First-principles data

In3AlSb2As2 (C2) | SevenNet-0 (machine-learned potential) | unit cell volume: 498.9 Å³ | number of formula units Z: 2 | volume per atom: 31.18 Å³
PbGeP2 (P3m1, No. 156) | RPBE+D3 | unit-cell volume: 112.8 Å³ | number of formula units Z: 1 | volume per atom: 28.19 Å³
Y3Au2Ge4 (C2/m, No. 12) | DFT-r2SCAN | conventional cell volume: 383.4 Å³ | number of atoms in the cell: 18 | volume per atom: 21.30 Å³
TlBiSe2 (R-3m, No. 166) | HSEsol | volume of the conventional unit cell (hexagonal axes, Z = 3): 347.5 Å³
2H-AuAlO2 (P63/mmc) | DFT-r2SCAN | cell volume (8 atoms): 89.00 Å³ | volume per atom: 11.13 Å³
AgTe3 (P4/mmm, No. 123) | r²SCAN+rVV10 | unit cell volume: 112.8 Å³ | number of atoms in the cell: 4
Ga2AlB2As5 (Cm, No. 8) | MACE-MPA-0 (machine-learned potential) | unit cell volume (20 atoms): 388.5 Å³
In8Se (I4/mmm, No. 139) | r²SCAN+rVV10 | cell volume (Z = 2): 463.9 Å³
ScB6As7 (R3, No. 146) | PET-OMat-S (machine-learned potential) | conventional cell volume (hexagonal axes, Z = 3): 663.9 Å³
Ba2FePbO6 (P4/mmm, No. 123) | DFT-PBEsol | volume of the unit cell (Z = 1): 139.0 Å³
CoSnO3 (R-3, No. 148) | DFT-PBEsol (remark: not the ground state) | conventional cell volume (hexagonal axes, Z = 6): 336.7 Å³ | volume per atom: 11.22 Å³
Nb2Co3Ir (P63/mmc, No. 194) | DFT-r2SCAN | unit cell volume: 163.7 Å³ | number of atoms in the cell: 12
BaAuSnGe2 (I4mm, No. 107) | DFT-PBEsol | volume of the conventional unit cell (Z = 2): 240.5 Å³ | volume per atom: 24.05 Å³
Fr2RbMnO4 (Imm2, No. 44) | r²SCAN+U | unit cell volume: 381.6 Å³ | number of atoms in the cell: 16
Tl2Ag2SnTe4 (C222) | r²SCAN+rVV10 | unit cell volume: 583.2 Å³ | number of formula units Z: 2 | volume per atom: 32.40 Å³
HgP2 (Pna21, No. 33) | r²SCAN+rVV10 | unit cell volume (Z = 4): 272.6 Å³